Simulation summary

hexagonal Mg$_3$Y$_3$Au$_2$Ag in P$\bar{6}$2m, hexagonal by r²SCAN → unit cell volume (Z = 1) 205.7 Å³
tetragonal BaBeB$_5$ in P4mm, tetragonal by r²SCAN → unit cell volume 84.14 Å³, number of atoms in the cell 7
orthorhombic Hf$_2$OF$_5$ in Immm, orthorhombic by r²SCAN → unit cell volume 270.8 Å³, number of formula units Z 2
tetragonal Ag$_2$SrSiS$_4$ in I$\bar{4}$2m, tetragonal by r2SCAN+rVV10 → unit cell volume 344.6 Å³, number of atoms in the cell 16, volume per atom 21.54 Å³
rhombohedral BeZn$_4$SSe$_4$ in R3m, rhombohedral by HSE06 → unit cell volume (hexagonal axes, 30 atoms) 638.5 Å³, volume per atom 21.28 Å³
β-cobalt monoaluminide by HSE06 → unit cell volume (Z = 1) 22.18 Å³
alpha-tetraphosphorus pentasulfide by r2SCAN+D3(BJ) → unit cell volume 427.4 Å³, number of atoms in the cell 18
hexagonal YZrZn$_6$ in P$\bar{6}$m2, hexagonal by r2SCAN+D3(BJ)-ATM → unit cell volume 134.5 Å³, number of formula units Z 1
orthorhombic TlIn$_2$F$_7$ in Cmmm, orthorhombic by HSE06 → unit cell volume (20 atoms) 311.2 Å³, volume per atom 15.56 Å³
tetragonal Cu$_2$Co$_3$Ni$_3$ in P$\bar{4}$m2, tetragonal by EAM (force field) → unit cell volume (8 atoms) 89.63 Å³, volume per atom 11.20 Å³
NaLi2Nb3O6 in Cm by PET-OMAD-S (machine-learned potential) → unit cell volume (Z = 2) 242.6 Å³
TaSn2S2Se4 in Cm by vdW-DF3-opt1 → unit cell volume (18 atoms) 446.6 Å³, volume per atom 24.81 Å³
SrLuCuS2Se in Cmcm by PBEsol → unit cell volume 519.0 Å³, number of atoms in the cell 24
Nb6PtAl in Pm-3 by HSE06 → unit cell volume 137.1 Å³, number of atoms in the cell 8
Hf2Co2Zn in Immm by PBEsol → unit cell volume (Z = 2) 150.3 Å³, volume per atom 15.03 Å³
tetragonal La$_2$PdAl$_4$Ge$_2$ in I4/mmm, tetragonal by r²SCAN → unit cell volume (18 atoms) 378.5 Å³
Be4GeTe5 in P3m1 by r2SCAN+rVV10 → unit cell volume 468.8 Å³, number of atoms in the cell 20
trigonal WTiC$_2$ in P31m, trigonal by PET-OMat-S (machine-learned potential) → unit cell volume 135.7 Å³, number of atoms in the cell 12
tetragonal CaZnSi$_3$ in I4mm, tetragonal by r2SCAN+SOC → unit cell volume 183.1 Å³, number of atoms in the cell 10
KLi2F3 in I4/mmm by r2SCAN+rVV10 → unit cell volume 133.9 Å³, number of atoms in the cell 12, volume per atom 11.16 Å³
orthorhombic potassium cyanide in Pmmn, orthorhombic by RPBE → unit cell volume (6 atoms) 155.6 Å³, volume per atom 25.93 Å³
orthorhombic elemental selenium (Se) in Pnnm, orthorhombic by rev-vdW-DF2 → unit cell volume (24 atoms) 707.0 Å³
tetragonal Ga$_4$PAs$_2$Sb in I$\bar{4}$, tetragonal by r²SCAN → unit cell volume 375.8 Å³, number of formula units Z 2, volume per atom 23.49 Å³
fcc elemental iron in Fm$\bar{3}$m, cubic by PET-OMat-S (machine-learned potential) → unit cell volume (4 atoms) 41.29 Å³, volume per atom 10.32 Å³
tetragonal HfTiMnNi in P4mm, tetragonal by vdW-DF-cx → unit cell volume (Z = 1) 56.50 Å³
monoclinic SrUTi$_2$O$_6$ in C2, monoclinic by r²SCAN → unit cell volume (Z = 2) 239.0 Å³
rhombohedral GaInO$_3$ in R3c, rhombohedral by SevenNet-l3i5 (machine-learned potential) → unit cell volume (hexagonal axes) 345.2 Å³, number of formula units Z 6
Ta3Ag in Pm-3n by PET-MAD-S 1.6 (machine-learned potential) → unit cell volume (Z = 2) 142.2 Å³
trigonal platinum disulphide (PtS$_2$) in P$\bar{3}$m1, trigonal by r2SCAN+rVV10 (remark: doubtful: it relaxed to a cell whose proportions differ from the given one's by over 8%) → unit cell volume (Z = 1) 56.11 Å³, volume per atom 18.70 Å³
orthorhombic silicon(IV) sulfide by HSE06+D3 → unit cell volume 313.4 Å³, number of formula units Z 4
trigonal Nb$_2$In$_{11}$S$_4$ in P$\bar{3}$m1, trigonal by r²SCAN → unit cell volume (17 atoms) 409.2 Å³
rhombohedral niobium(IV) sulfide (NbS$_2$) in R$\bar{3}$m, rhombohedral by GFN1-xTB (tight binding) → unit cell volume (hexagonal axes) 144.4 Å³, number of atoms in the cell 9